Simulation summary

[TM] InAsS4 (No. 82): computed smallest direct gap = 2.423 eV
[HSE06] CaMgTi2O6 (No. 31): computed smallest direct gap = 4.084 eV
[HSE06+D3] C12H12As2S2 (P-1), at 3 GPa: computed smallest direct gap = 2.413 eV, hole mass (harmonic mean over directions) = 0.966 m_e
[r²SCANh] MgZn4SeTe4 (No. 160): computed smallest direct gap = 1.831 eV